Compound  Space group  System  Method  Seebeck coefficient with 10²⁰ electrons per cm³ at 600 K, with scattering in proportion to the density of states [μV/K]  Seebeck coefficient with 10²⁰ holes per cm³ at 600 K, with scattering in proportion to the density of states [μV/K]
Li4CaBi2  R-3m  temperature: 600, doping: 20  scattering in proportion to the density of states in r2SCAN with spin-orbit coupling  -165  55